compound & space group & system & theory & remark & result \\
\hline
SrMg₂Zn₉ & R3̄m & - & DFT-r2SCAN & metallic, and in good metals electrons carry most of the heat & B/G ratio 1.81; longitudinal sound velocity v_L 4.55 km s⁻¹; transverse elastic wave velocity v_t 2.57 km s⁻¹; average acoustic velocity 2.85 km s⁻¹; θ_D 330 K; κ_min 0.81 W/m-K \\
Y₃MnO₇ & C222₁ & - & r²SCAN+U shifted to the HSE06 gap & - & refractive index in the long-wavelength limit 2.29; ε_∞ 5.23; index of refraction at 589 nm 2.66; long-wavelength Δn 0.235; Δn at 589 nm 0.605; optical absorption edge at 1 μm⁻¹ (direct transitions only) 1.78 eV \\
Cs2CuCdBr5 & Cmc21 & - & r²SCAN+rVV10 & - & convex hull distance ΔE_hull 46 meV per atom; cohesive energy of the solid 2.93 eV per atom; D_calc 4.50 g/cm^3 \\
CsCl-type uranium antimonide & - & - & r²SCAN+rVV10 & - & d_NN(U–Sb) 3.24 Å \\
Hf₃ZrSe₈ & R3̄m & - & r²SCAN+rVV10 & - & electron band mass 0.49 m_0 \\
ScTi₂ZnN & P4/mmm & - & DFT-r2SCAN & - & formation enthalpy -0.99 eV per atom \\
Ag₅Au₆Sn & Immm & - & DFT-r2SCAN & - & silver 4d occupation number per atom 9.9; normalized first moment of the occupied Ag 4d projected density of states about E_F -4.68 eV; gold 5d occupation number per atom 9.8; normalized first moment of the occupied Au 5d projected density of states about E_F -4.45 eV; tin 5s occupation number per atom 1.7; normalized first moment of the occupied Sn 5s projected density of states about E_F -7.51 eV \\
CaPtZn₄ & F4̄3m & - & r²SCAN shifted to the HSE06 gap & - & direct-transition absorption coefficient α(589 nm) 85 per μm; ideal PCE at 0.5 μm absorber thickness (direct transitions only) 0.1 % \\
Sc₄In₃Ge & Pmm2 & - & DFT-r2SCAN & - & average volume per atom 22.9 Å3/atom \\
BSi₂P & I4̄2d & +1.2% strain applied along the [100] axis & r²SCAN50 & - & calculated band gap E_g 2.88 eV \\
2H-tungsten disulfide & P6₃/mmc & at T = 600 K & r²SCAN+rVV10 & - & lattice thermal conductivity 64 W/m-K; κ_L (isotopically pure) 73 W/m-K; lattice thermal conductivity at a crystallite size of 100 nm 25 W/m-K; lattice thermal diffusivity (D_lat) 29 mm²/s; isochoric heat capacity Cv 2.19 MJ/(m³ K); heat-capacity-weighted relative anharmonic linewidth (% of phonon frequency) 0.33 \\
HfZrO₄ (HZO) & Pc & F(O)-Mg(Hf) associate, compositionally ordered alloy & DFT-HSE06 & the host may rearrange around F_O–Mg_Hf(+1); the host may rearrange around Mg_Hf(+1); a lower state of Mg_Hf(+1) may be missing & E_bind (isolated defects minus complex) for Fermi level at the host's own trapped hole's level 0.84 eV \\
half-Heusler HfCoBi & - & - & DFT-r2SCAN & - & wavenumber of the most intense Raman band 219 cm-1; percent of the area under the Raman spectrum due to the strongest band 83; scattering efficiency per unit path length and solid angle of the strongest Raman peak 7800 ×10⁻⁹ per cm per sr; Raman efficiency (total) 9400 ×10⁻⁹ per cm per sr; directionally averaged high-frequency permittivity 18.21 \\
Sr2IrPt3In4 & P-4m2 & on the lattice of Sr2IrPt3Al4 & PET-OMAD-S (machine-learned potential) & - & C44 17.43 GPa; Hill-averaged Poisson ratio 0.455; polycrystalline longitudinal elastic wave velocity v_l 4.077 km s⁻¹; shear sound speed (polycrystalline) 1.166 km s⁻¹; elastic Debye temperature θ_D 148.3 K \\
Ir₂CoNi & C2/m & - & SevenNet-l3i5 (machine-learned potential) & - & lowest zone-centre optic mode frequency (negative when imaginary) 84.18 cm-1 \\
MnRhPdGe & I-4m2 & - & DFT-r2SCAN & - & largest sphere-integrated spin magnetisation 3.99 Bohr magnetons \\
R-3m Ca2AsI(10-14) on F-43m GaSb(110) & - & - & r²SCAN+rVV10 with HSE06 band edges & - & valence band step from GaSb to Ca₂AsI -0.87 eV; conduction band step from GaSb to Ca₂AsI 0.62 eV \\
CaPtP & I4₁md & - & MACE-MPA-0 (machine-learned potential) & - & lowest zone-centre optic mode frequency (negative when imaginary) 68.14 cm-1 \\
VAu₃ & P4/mmm & - & DFT-r2SCAN & - & vanadium 3d occupation number per atom 3.9; normalized first moment of the occupied V 3d projected density of states about E_F -1.62 eV; gold 5d occupation number per atom 9.7; normalized first moment of the occupied Au 5d projected density of states about E_F -4.61 eV \\
β-magnesium molybdate & C2/m & ε_biax = -0.75% in the (001) plane & DFT-r2SCAN & - & energy difference ΔE with respect to the unstrained lattice 1.051 meV per atom; ⟨σ_∥⟩ (tension positive) -1.400 GPa \\
TlAgSbTe₃ & P2₁/m & - & r²SCAN+rVV10 & - & DOS(E_F) 0.41 per eV per atom \\
K2PO3F & Pnma & - & DFT-r2SCAN & - & fluorine 2p occupation number per atom 5.6; normalized first moment of the occupied F 2p projected density of states about the VBM -5.40 eV \\
Ba₂UO₂(PO₄)₂ & P1̄ & mobile electrons & HSE06+SOC & The electrons are so heavy that they may hop rather than move in bands, which the calculation assumes & thermopower at 600 K for a doping level of 1e+18 cm⁻³ -787 uV/K; thermopower at 600 K for a doping level of 1e+19 cm⁻³ -588 uV/K; thermopower at 600 K for a doping level of 1e+20 cm⁻³ -389 uV/K; thermopower at 600 K for a doping level of 1e+21 cm⁻³ -184 uV/K \\
MoCu₃S₄ & P4̄3m & lattice parameters set to MoCu₃Se₄ values & LAK & - & N(E) within ~0.2 eV of E_F 0.501 states/eV per atom; spin polarization near E_F 100 %; maximum site-projected spin moment 0.830 Bohr magnetons \\
FePtSe & P3̄m1 & - & DFT (LDA) & doubtful: it includes the strain energy of another functional's geometry & formation enthalpy 0.07 eV per atom \\
Hg₂OI & C2/c & - & r²SCAN+rVV10 & - & convex hull distance ΔE_hull 0.0 meV per atom; cohesive energy of the solid 1.82 eV per atom; D_calc 8.98 g/cm^3; E_form (SOC) -0.368 eV per atom \\
MgTiPdAu & F4̄3m & - & DFT-r2SCAN & - & Drude plasma frequency 4.91 eV; rms band velocity at the Fermi level 4.47 ×10⁵ m/s; λ × ρ_0 9.61 ×10⁻¹⁶ Ω m² \\
GaNF & C2/m & - & rVV10 & - & hole eff. mass (directional harmonic avg.) 2.325 m_0 \\
CsRbLi₄F₆ & Cmmm & - & PET-MAD-S 1.6 (machine-learned potential) & without LO-TO splitting & top zone-centre optical mode 446 cm-1 \\
SrTl₂As₂ & C2/m & - & DFT-r2SCAN & - & average volume per atom 30.3 Å3/atom \\
Ba5SrO6 & C2/m & Ba vacancy, site 4g at 0 0.34 0 & r²SCAN with HSE06 band edges & further charges may be stable & number of unpaired electrons (q = -1) 1; number of unpaired electrons (q = -2) 0.00 \\
YScO₃ (yttrium scandate) & P6₃/mmc & (101̄1) facet, terminated by half a plane of Y, with 2 O beneath & DFT-r2SCAN & - & vertical relaxation of surface yttrium (negative towards the centre of the slab) -0.34 Å \\